Calculated properties

spinel Y2CdS4 by r²SCAN -> volume of the conventional unit cell (56 atoms) 1424 Å³
Al3PAs2 [P-3m1] by PET-OMat-S (machine-learned potential) -> unit cell volume 107.0 Å³, number of atoms in the cell 6
AgMgInTe3 [Cm] by r²SCAN -> unit cell volume (12 atoms) 407.8 Å³
Sn3CuPd2 [R-3c] by GGA-PBEsol -> unit cell volume (hexagonal axes) 695.9 Å³, number of atoms in the cell 36
Hf7P3 [P63mc] by GGA-PBEsol -> unit cell volume 362.5 Å³, number of atoms in the cell 20
Ni3TiO5 [R-3m] by r²SCAN+U -> unit cell volume (hexagonal axes, Z = 24) 2188 Å³, volume per atom 10.13 Å³
YbVO2 [Fd-3m] by r²SCAN -> cell volume V (Z = 16) 740.5 Å³
Mn2Ir3O8 [P4_332] by r²SCAN+U -> unit cell volume (52 atoms) 640.6 Å³, volume per atom 12.32 Å³
HgCd4SSe4 [R3m] by GGA-PBEsol -> unit cell volume (hexagonal axes) 826.8 Å³, number of formula units Z 3
WBe12 [I4/mmm] by r²SCAN -> volume of the unit cell 217.1 Å³, number of atoms in the cell 26
ZnCdTe2 [P-4m2] by GGA-PBEsol (remark: doubtful) -> cell volume V 122.8 Å³, number of formula units Z 1
vacancy-ordered double perovskite rubidium hexabromostannate by GGA-PBEsol -> unit cell volume (36 atoms) 1200 Å³
Ti3Mo3Al2 [Pmm2] by MACE-MPA-0 (machine-learned potential) -> volume of the unit cell (8 atoms) 125.5 Å³
CuPt-ordered Ga2PAs by LDA -> unit cell volume (hexagonal axes, 12 atoms) 249.0 Å³, volume per atom 20.75 Å³
lutetium chloride (LuCl3) [R-3] by r²SCAN+D4 -> volume of the unit cell (hexagonal axes) 695.3 Å³, number of atoms in the cell 24, volume per atom 28.97 Å³
CaCu4Sb2 [R-3m] by HSE06 -> unit-cell volume (hexagonal axes, 21 atoms) 394.5 Å³